Calculated properties

Cu-Sn compound Cu3Sn (space group P6_3/mmc) / LDA / unit cell volume (8 atoms) 107.8 Å³ / volume per atom 13.48 Å³